Computed values

DFT (r2SCAN) run on NaTlF₄ (sodium thallium fluoride) (P3₁21) finished: strongest infrared line wavenumber = 193 1/cm, infrared intensity I_IR of the strongest IR-active phonon = 181 km/mol, combined IR intensity of all vibrational modes = 1216 km/mol, highest polar LO phonon frequency = 467 1/cm
r2SCAN+U and HSE06 run on CsFe(HPO₄)F₂ (C222₁) finished: strongest infrared line wavenumber = 3085 1/cm, infrared intensity I_IR of the strongest IR-active phonon = 2037 km/mol, combined IR intensity of all vibrational modes = 8706 km/mol, highest polar LO phonon frequency = 3133 1/cm